First-principles data

compound  symmetry  functional  result
Ti4VN5  P63/mmc  DFT (r2SCAN)  cell volume V (Z = 2) 186.6 Å³
beta-AlNi  -  PET-MAD-S 1.6 (machine-learned potential)  cell volume V (Z = 1) 23.47 Å³; volume per atom 11.73 Å³
RhZn6  Cmmm, no. 65  vdW-DF-cx  cell volume V (Z = 2) 205.4 Å³
YRhSn  Pnma  DFT (r2SCAN)  cell volume V 253.9 Å³; number of atoms in the cell 12
Pd8Sc  C2/m, no. 12  PET-MAD-S 1.6 (machine-learned potential)  cell volume V 275.8 Å³; number of formula units Z 2
Mg4ScAg  P4/mmm  AM05+SOC  cell volume V 126.0 Å³; number of formula units Z 1
IrPtZnGa  F-43m  DFT (r2SCAN)  cell volume V (Z = 4) 223.7 Å³
AlReRuSi2  I4mm, no. 107  DFT-PBEsol  cell volume V 130.9 Å³; number of formula units Z 2
AgAuPt8  P2/m, no. 10  TM  cell volume V (Z = 1) 153.6 Å³
LaGdAu  Pnma  DFT (r2SCAN)  cell volume V (Z = 4) 345.8 Å³
La2Au3Al6  P-62m  DFT (r2SCAN)  cell volume V 231.9 Å³; number of formula units Z 1
fcc Ta  -  DFT (LDA)  cell volume V (4 atoms) 70.43 Å³
N3O10V  P21/c, no. 14  r²SCAN+rVV10  cell volume V (Z = 4) 687.1 Å³; volume per atom 12.27 Å³
Cd3Zn2SeTe4  Imm2  hybrid DFT (HSE06)  cell volume V 628.1 Å³; number of atoms in the cell 20
Ca2HfO4  Pbam, no. 55  DFT (r2SCAN)  cell volume V (14 atoms) 183.4 Å³; volume per atom 13.10 Å³
LaOsC  P42/mmc  DFT-PBE  cell volume V (6 atoms) 114.2 Å³